We ran r²SCAN on tetragonal Sc2Pt4AlSi3 (P-4m2) and found that its bare Drude plasma energy is 4.05 eV, its lowest principal unscreened plasma frequency is 3.98 eV, its lowest plasmon energy is 19.04 eV, its solar absorptivity of the opaque material is 46 %, its visible transmittance T_vis at a film thickness of 10 nm is 34 % and its width of the photon-energy range with hyperbolic dispersion is 0.00 eV.